Calculated properties

Compound; Space group; Method; Remark; Result
cubic vanadium monoxide; -; GGA-PBEsol; -; "volume of the unit cell 73.36 Å³; number of atoms in the cell 8"
lithium platinum germanide (LiPtGe); Pnma; GGA-PBEsol; -; "unit cell volume 190.8 Å³; number of atoms in the cell 12; volume per atom 15.90 Å³"
Pd-Cu-Zn compound PdCu2Zn2; R-3m; HSE03; -; "unit cell volume (hexagonal axes) 201.5 Å³; number of atoms in the cell 15"
strontium iridium cobalt silicide (Sr2IrCoSi2); P-4m2; GGA-PBEsol; -; volume of the conventional unit cell (6 atoms) 136.5 Å³
praseodymium titanium germanide (PrTiGe); P4/nmm; r²SCAN; -; "unit cell volume 138.8 Å³; number of atoms in the cell 6"
Sc3Ni3Ga2Si; P-62m; r²SCAN; -; conventional cell volume (9 atoms) 137.2 Å³
rubidium iron iodide (Rb2FeI4); P2_1; r²SCAN; -; "unit cell volume (Z = 2) 633.2 Å³; volume per atom 45.23 Å³"
Al3GaP3Sb; Cm; HSE06; -; "unit-cell volume 360.0 Å³; number of formula units Z 2"
barium vanadium fluoride (BaV2F6); P-31m; TM; not the ground state; "unit cell volume 145.2 Å³; number of formula units Z 1; volume per atom 16.13 Å³"
hafnium vanadium cobalt silicide (Hf3VCo4Si4); Pm; GGA-PBEsol; -; "volume of the unit cell (12 atoms) 161.3 Å³; volume per atom 13.44 Å³"
Rh6ZrGe3P; P-6m2; r²SCAN; -; "volume of the unit cell 161.8 Å³; number of formula units Z 1; volume per atom 14.71 Å³"
V-Ru compound V7Ru; Im-3m; MACE-MPA-0 (machine-learned potential); -; "unit cell volume 216.0 Å³; number of atoms in the cell 16"
indium gallium aluminum arsenide (InGa2Al2As5); C2; r²SCAN+rVV10; -; "volume of the conventional unit cell (20 atoms) 471.8 Å³; volume per atom 23.59 Å³"
sodium lithium sulfide (Na2LiS3); Amm2; GGA-PBE; -; "volume of the conventional unit cell 506.8 Å³; number of formula units Z 4; volume per atom 21.12 Å³"
Ti-Ag-Au compound Ti6Ag3Au5; Amm2; r²SCAN; doubtful; unit-cell volume (Z = 2) 472.7 Å³
BaTaNO2; P4mm; r²SCAN; -; "cell volume V 71.44 Å³; number of formula units Z 1"